First-principles data

Q: What does DFT-LDA give for Nb1 S7 Se1 W3 (space group P3m1, trigonal)?
A: The DOS within ~0.4 eV of E_F is 0.210 states/eV per atom.

Task: estimate the MS1 result for Ge1 La2 Ni4 P3 (space group P-4m2, tetragonal).
Answer: DOS within ~0.4 eV of E_F 0.508 states/eV per atom

Task: estimate the r²SCAN+D3(BJ) result for Ag1 P1 Se1 (space group Pnma, orthorhombic).
Answer: DOS within ~0.4 eV of E_F 0.117 states/eV per atom

Task: estimate the TM result for Ga1 Ir1 Si1 (space group P2/m, monoclinic) (m/n superlattice, m = 1, n = 1).
Answer: DOS within ~0.4 eV of E_F 0.332 states/eV per atom

Q: What does DFT (PBEsol) give for Fe1 Pt1 (space group Pmma, orthorhombic)?
A: The DOS within ~0.4 eV of E_F is 0.956 states/eV per atom, the spin polarization near the Fermi level is -29.12 % and the largest atomic spin magnetic moment is 2.831 μB.
When Fe1 Pt1 (CuAuI type, P4/mmm) is measured, the ordered moment is 2.8 μB (for Fe, 300 K, ordered, moment parallel to c, neutron diffraction).

Task: estimate the LAK result for Pb1 Ti2 (space group Cmcm, orthorhombic).
Answer: DOS within ~0.4 eV of E_F 1.044 states/eV per atom

Q: What does HSE06 hybrid DFT give for F1 Ni1 O3 Sr2 (space group P4/nmm, tetragonal)?
A: The DOS within ~0.4 eV of E_F is 0.135 states/eV per atom, the spin polarization near the Fermi level is 44.57 % and the largest atomic spin magnetic moment is 0.892 μB.

Task: estimate the DFT (PBEsol) result for Ti8AgPdZn2 (space group I4/mmm) (+1% uniaxial strain along [001]).
Answer: DOS within ~0.4 eV of E_F 0.790 states/eV per atom, strain energy per atom 0.198 meV per atom and axial stress under uniaxial loading (tensile positive) 0.511 GPa

Q: What does DFT (PBEsol) give for neptunium disilicide (space group C2/c, monoclinic) ((010) plane strained biaxially by +3%)?
A: The DOS within ~0.4 eV of E_F is 1.899 states/eV per atom, the largest atomic spin magnetic moment is 3.380 μB, the strain energy per atom is 27.22 meV per atom and the mean biaxial stress (tension positive) is 7.716 GPa.

Q: What does TASK give for a neutral Au-on-Pd antisite in MgPd2Au5 (space group Pbam) (32-atom cell)?
A: The DOS within ~0.4 eV of E_F is 0.235 states/eV per atom.

Q: What does r2SCAN meta-GGA give for Ag_Rh in Fe1 Mg1 Pt1 Rh1 (space group F-43m, cubic) (site fraction 1/8)?
A: The DOS within ~0.4 eV of E_F is 0.643 states/eV per atom, the spin polarization near the Fermi level is -56.71 % and the largest atomic spin magnetic moment is 3.513 μB.

Q: What does r2SCAN meta-GGA give for Lu_Pt in Ag3 Pt1 (space group Pm-3m, cubic) (site fraction 1/8)?
A: The DOS within ~0.4 eV of E_F is 0.303 states/eV per atom.

Task: estimate the DFT (PBEsol) result for Al4 Co1 Pt2 (space group C2/m, monoclinic).
Answer: DOS within ~0.4 eV of E_F 0.245 states/eV per atom

Task: estimate the r2SCAN meta-GGA result for Hf1 Nb6 P4 (space group P-6m2, hexagonal).
Answer: DOS within ~0.4 eV of E_F 0.683 states/eV per atom

Task: estimate the DFT-LDA result for Mg3Y3RhAgAu (space group P-6).
Answer: DOS within ~0.4 eV of E_F 0.763 states/eV per atom

Task: estimate the r2SCAN meta-GGA result for Sn_Ge (5-fold site) in Ge2 Ir2 Th1 (space group Cmme, orthorhombic) (site fraction 1/12).
Answer: DOS within ~0.4 eV of E_F 0.468 states/eV per atom

Task: estimate the r²SCAN+rVV10+SOC result for Bi_Sb in Rh1 Sb1 Zn1 (space group F-43m, cubic) (site fraction 1/8).
Answer: DOS within ~0.4 eV of E_F 0.516 states/eV per atom

Q: What does DFT (PBEsol) give for Pt1 S1 Te3 Zr1 (space group Pm, monoclinic)?
A: The DOS within ~0.4 eV of E_F is 0.279 states/eV per atom.

Q: What does v2-sregTM give for B_N in Mo1 N1 Ta1 (space group P4/nmm, tetragonal) (site fraction 1/8)?
A: The DOS within ~0.4 eV of E_F is 0.292 states/eV per atom.

Q: What does rev-vdW-DF2 give for Se1 Sn1 Te1 (space group P1, triclinic) (same cell size and shape as WSeTe)?
A: The DOS within ~0.4 eV of E_F is 0.424 states/eV per atom.

Task: estimate the r2SCAN meta-GGA result for Cu1 Sn2 (space group Fm-3m, cubic) (remark: doubtful).
Answer: DOS within ~0.4 eV of E_F 0.489 states/eV per atom

Task: estimate the r²SCAN+SOC result for Si substituting for Al (next to 5 Al) in BaRhAl6 (space group P4/mmm) (1 in 24).
Answer: DOS within ~0.4 eV of E_F 0.341 states/eV per atom

Q: What does LAK give for Au1 Cu1 Ni1 Sn2 (space group P3m1, trigonal)?
A: The DOS within ~0.4 eV of E_F is 0.317 states/eV per atom.

Q: What does r2SCAN meta-GGA give for N_O (next to 2 Sc and 2 Y) in O4 Sc2 Y1 (space group Cmcm, orthorhombic) (site fraction 1/24)?
A: The DOS within ~0.4 eV of E_F is 0.162 states/eV per atom.

Task: estimate the HSE06 hybrid DFT result for neutral V_Sb in S2 Sb1 Sc4 (space group P2_1/m, monoclinic) (28-atom supercell).
Answer: DOS within ~0.4 eV of E_F 0.467 states/eV per atom

Q: What does r2SCAN meta-GGA give for Al5 Nb1 Ti6 (space group Cmmm, orthorhombic) ((010) plane strained biaxially by +0.8%)?
A: The DOS within ~0.4 eV of E_F is 0.790 states/eV per atom, the strain energy per atom is 1.645 meV per atom and the mean biaxial stress (tension positive) is 1.959 GPa.

Task: estimate the DFT-LDA result for Fe2CoPd (space group C2/m).
Answer: DOS within ~0.4 eV of E_F 1.155 states/eV per atom, spin polarization near the Fermi level -30.25 % and largest atomic spin magnetic moment 2.586 μB

Q: What does HSE06 hybrid DFT give for neutral v_V (site 3 of 3) in Cr3 Mn2 V3 (space group Pmmm, orthorhombic) (32-atom supercell)?
A: The DOS within ~0.4 eV of E_F is 0.538 states/eV per atom.

Task: estimate the DFT (PBEsol) result for Ga3 Mo1 Zr4 (space group I4/mcm, tetragonal) (pressure: 8 GPa).
Answer: DOS within ~0.4 eV of E_F 0.865 states/eV per atom

Q: What does HSE06 hybrid DFT give for Ag1 Pd1 Sc1 Zn1 (space group Imm2, orthorhombic)?
A: The DOS within ~0.4 eV of E_F is 0.443 states/eV per atom.

Task: estimate the MS-B86bl result for Pt_Pd in Al2 Pd1 (space group Fm-3m, cubic) (6.25% Pt doping) (remark: doubtful).
Answer: DOS within ~0.4 eV of E_F 0.340 states/eV per atom

Task: estimate the r2SCAN meta-GGA result for Mg_Ni (site 1 of 2) in Ni4 O8 Sr1 (space group R-3m, rhombohedral) (6.25% Mg doping).
Answer: DOS within ~0.4 eV of E_F 0.427 states/eV per atom, spin polarization near the Fermi level 59.41 %, total spin moment per cell 5.999 μB and largest atomic spin magnetic moment 1.259 μB